r2SCAN with HSE06 band edges predicts that interstitial Se (Se_i) in rhombohedral AgBiSe2 (space group R-3m) (Δμ at the growth limit of lowest defect ΔHf) (remark: further charges may be stable) has a defect formation energy ΔHD,q (q = 0, EF = EV) of 1.33 eV and a defect formation energy ΔHD,q (q = -2, EF = EV) of 3.22 eV.
r2SCAN with HSE06 band edges gives interstitial Ti in Sr2TiO(PO4)2 (space group Cc) (in the growth that favours it most) (remark: further charges may be stable) a defect formation energy ΔHD,q (q = +4, EF = EV) of -9.14 eV, a defect formation energy ΔHD,q (q = +3, EF = EV) of -6.63 eV and a defect formation energy ΔHD,q (q = +2, EF = EV) of -3.53 eV.
r2SCAN with HSE06 band edges predicts that a missing O atom (VO) in TiSn7O16 (space group Immm) (Wyckoff 8l, (x, y, z) = (0, 0.19, 0.12), allowed chemical potentials minimizing the defect's ΔHf) has a defect formation energy ΔHD,q (q = +2, EF = EV) of -3.27 eV and a defect formation energy ΔHD,q (q = 0, EF = EV) of 1.74 eV.
r2SCAN with HSE06 band edges predicts that a missing Ho atom (VHo) in half-Heusler HoPdBi (Δμ at the growth limit of lowest defect ΔHf) has a defect formation energy ΔHD,q (q = 0, EF = EV) of 0.96 eV, a defect formation energy ΔHD,q (q = -1, EF = EV) of 0.97 eV, a defect formation energy ΔHD,q (q = -2, EF = EV) of 1.00 eV and a defect formation energy ΔHD,q (q = -3, EF = EV) of 1.07 eV.
r2SCAN with HSE06 band edges gives a H interstitial (H_i) in CsLiCN2 (space group P2/c) (Δμ at the growth limit of lowest defect ΔHf) a defect formation energy ΔHD,q (q = +1, EF = EV) of -0.26 eV, a defect formation energy ΔHD,q (q = 0, EF = EV) of 2.78 eV and a defect formation energy ΔHD,q (q = -1, EF = EV) of 4.20 eV.
r2SCAN with HSE06 band edges gives interstitial O (O_i) in hexagonal Y2O2S (Δμ at the growth limit of lowest defect ΔHf) a defect formation energy ΔHD,q (q = +3, EF = EV) of 2.43 eV, a defect formation energy ΔHD,q (q = +2, EF = EV) of 1.78 eV, a defect formation energy ΔHD,q (q = +1, EF = EV) of 1.82 eV, a defect formation energy ΔHD,q (q = 0, EF = EV) of 2.09 eV, a defect formation energy ΔHD,q (q = -1, EF = EV) of 4.41 eV and a defect formation energy ΔHD,q (q = -2, EF = EV) of 5.36 eV.
r2SCAN with HSE06 band edges predicts that F incorporated on the O sublattice (FO) in Ba4SrO5 (space group I4/m) (Wyckoff position 2b at (0, 0, 0.5), most favourable chemical potential limit for the defect) (remark: further charges may be stable) has a defect formation energy ΔHD,q (q = +1, EF = EV) of -3.04 eV.
r2SCAN+rVV10 with HSE06 band edges predicts that N on S's site in InSbS3 (space group Pnma) (site 4c at 0.31 0.25 0.21, in the growth that favours it most) has a defect formation energy ΔHD,q (q = +3, EF = EV) of 0.55 eV, a defect formation energy ΔHD,q (q = +2, EF = EV) of 1.71 eV, a defect formation energy ΔHD,q (q = +1, EF = EV) of 2.31 eV, a defect formation energy ΔHD,q (q = 0, EF = EV) of 3.07 eV and a defect formation energy ΔHD,q (q = -1, EF = EV) of 3.49 eV.
r2SCAN with HSE06 band edges gives Mg incorporated on the Ga sublattice (MgGa) in hexagonal GaN (Δμ at the growth limit of lowest defect ΔHf) a defect formation energy ΔHD,q (q = 0, EF = EV) of 2.28 eV and a defect formation energy ΔHD,q (q = -1, EF = EV) of 2.42 eV.
r2SCAN with HSE06 band edges gives interstitial Al (Al_i) in Y3AlO6 (space group Cmc21) (Δμ at the growth limit of lowest defect ΔHf) (remark: further charges may be stable) a defect formation energy ΔHD,q (q = +3, EF = EV) of -7.54 eV.
r2SCAN with HSE06 band edges predicts that Na vacancy in KNaSmTaO5 (space group P4/nmm) (in the growth that favours it most) has a defect formation energy ΔHD,q (q = +3, EF = EV) of 0.21 eV, a defect formation energy ΔHD,q (q = +2, EF = EV) of 0.57 eV, a defect formation energy ΔHD,q (q = 0, EF = EV) of 1.98 eV and a defect formation energy ΔHD,q (q = -1, EF = EV) of 3.12 eV.
r2SCAN with HSE06 band edges predicts that Tb incorporated on the Sr sublattice (TbSr) in Sr4Zr3TiO12 (space group P-1) (2i, frac. coords. 0.5 0.98 0.74, growth conditions minimizing the defect's E_form) (remark: further charges may be stable) has a defect formation energy ΔHD,q (q = +1, EF = EV) of -3.67 eV.
r2SCAN+rVV10 with HSE06 band edges gives Zr incorporated on the Dy sublattice (ZrDy) in KDyS2 (space group R-3m) (Δμ at the growth limit of lowest defect ΔHf) (remark: further charges may be stable) a defect formation energy ΔHD,q (q = +1, EF = EV) of -2.22 eV, a defect formation energy ΔHD,q (q = 0, EF = EV) of 0.21 eV and a defect formation energy ΔHD,q (q = -1, EF = EV) of 3.56 eV.
r2SCAN with HSE06 band edges gives a missing O atom (Va_O) in NaVO2F2 (space group P21) (2a site (0.22, 0.04, 0.56), most favorable growth conditions for the defect) (remark: further charges may be stable) a defect formation energy ΔHD,q (q = +2, EF = EV) of -4.62 eV and a defect formation energy ΔHD,q (q = +1, EF = EV) of -2.17 eV.
r2SCAN with HSE06 band edges predicts that F incorporated on the O sublattice (FO) in Ba2GeO4 (space group P21/c) (crystallographic site 4e at (0.3, 0.51, 0.07), synthesis conditions most favoring the defect) has a defect formation energy ΔHD,q (q = +1, EF = EV) of -2.13 eV, a defect formation energy ΔHD,q (q = 0, EF = EV) of 2.08 eV and a defect formation energy ΔHD,q (q = -1, EF = EV) of 5.50 eV.
r2SCAN with HSE06 band edges gives S vacancy in GaPSeS3 (space group P1) (site 1a at 0.36 0.86 0.26, in the growth that favours it most) (remark: further charges may be stable) a defect formation energy ΔHD,q (q = +2, EF = EV) of 0.14 eV, a defect formation energy ΔHD,q (q = +1, EF = EV) of 0.77 eV, a defect formation energy ΔHD,q (q = 0, EF = EV) of 1.34 eV, a defect formation energy ΔHD,q (q = -1, EF = EV) of 3.54 eV and a defect formation energy ΔHD,q (q = -2, EF = EV) of 6.04 eV.